Computed values

At the DFT (r2SCAN) level, Sc₄AsTeSeS [P2/m] shows a volume of 20.9 Å³/atom.